Calculations on KPr(SeO₄)₂ (No. 14) with r2SCAN yield a bulk modulus of 41 GPa.

Calculations on ScAu₂Zn (No. 123) with MACE-MPA-0 (machine-learned potential) yield a bulk modulus of 96 GPa.